DFT-r2SCAN gives Cr₂MnSi [Immm] an average Bader volume of Cr of 10.3 Å3, an average Bader volume of Mn of 11.4 Å3 and an average Bader volume of Si of 13.1 Å3.

DFT-r2SCAN predicts that HfTiSnC [P3̄m1] has an average Bader volume of Hf of 13.6 Å3, an average Bader volume of Ti of 10.1 Å3, an average Bader volume of Sn of 26.7 Å3 and an average Bader volume of C of 14.1 Å3.

DFT-r2SCAN gives SrIn₄Ga₂ [Cmmm] an average Bader volume of Sr of 21.7 Å3, an average Bader volume of In of 26.4 Å3 and an average Bader volume of Ga of 25.7 Å3.

DFT-r2SCAN predicts that In₁₂Ga₄Ir₂O₁₅ [Pnn2] has an average Bader volume of In of 17.4 Å3, an average Bader volume of Ga of 8.6 Å3, an average Bader volume of Ir of 25.5 Å3 and an average Bader volume of O of 13.8 Å3.

r²SCAN+rVV10 gives Pr₃RuI₃ [P2₁/m] an average Bader volume of Pr of 23.5 Å3, an average Bader volume of Ru of 32.9 Å3 and an average Bader volume of I of 47.4 Å3.

DFT-r2SCAN predicts that Na2CO3 [P63/mmc] has an average Bader volume of Na of 8.7 Å3, an average Bader volume of C of 3.4 Å3 and an average Bader volume of O of 17.1 Å3.

DFT-r2SCAN gives La₃Ni₂Cu₃ [Cmcm] an average Bader volume of La of 23.5 Å3, an average Bader volume of Ni of 19.1 Å3 and an average Bader volume of Cu of 20.2 Å3.

DFT-r2SCAN predicts that VCuAl2 [P4/mmm] has an average Bader volume of V of 13.3 Å3, an average Bader volume of Cu of 17.5 Å3 and an average Bader volume of Al of 11.8 Å3.

DFT-r2SCAN gives Y₂PdPt₂ [P4/mbm] an average Bader volume of Y of 14.3 Å3, an average Bader volume of Pd of 24.3 Å3 and an average Bader volume of Pt of 25.4 Å3.

r²SCAN+rVV10 predicts that Hf(SeO₄)₂ [P3̄m1] has an average Bader volume of Hf of 9.9 Å3, an average Bader volume of Se of 7.7 Å3 and an average Bader volume of O of 16.4 Å3.

r²SCAN+rVV10 gives Cs₃K₃Te₄Se₂ [P6̄2m] an average Bader volume of Cs of 40.4 Å3, an average Bader volume of K of 25.5 Å3, an average Bader volume of Te of 55.6 Å3 and an average Bader volume of Se of 42.9 Å3.

DFT-r2SCAN predicts that Na2AcNpO6 [P21/c] has an average Bader volume of Na of 8.7 Å3, an average Bader volume of Ac of 22.6 Å3, an average Bader volume of Np of 13.2 Å3 and an average Bader volume of O of 16.2 Å3.

DFT-r2SCAN predicts that Sc2AsO2 [I4/mmm] has an average Bader volume of As of 33.4 Å3, an average Bader volume of Sc of 9.7 Å3 and an average Bader volume of O of 11.5 Å3.

DFT-r2SCAN predicts that Mg₂Zr₇ [P3̄1m] has an average Bader volume of Mg of 8.9 Å3 and an average Bader volume of Zr of 27.6 Å3.

DFT-r2SCAN predicts that Sc₂MgAu₂Zn₂Al [P4̄m2] has an average Bader volume of Sc of 11.0 Å3, an average Bader volume of Mg of 5.9 Å3, an average Bader volume of Au of 29.6 Å3, an average Bader volume of Zn of 19.9 Å3 and an average Bader volume of Al of 11.3 Å3.

DFT-r2SCAN predicts that FeRh4Pt5 [Pmmm] has an average Bader volume of Fe of 10.0 Å3, an average Bader volume of Rh of 13.6 Å3 and an average Bader volume of Pt of 16.0 Å3.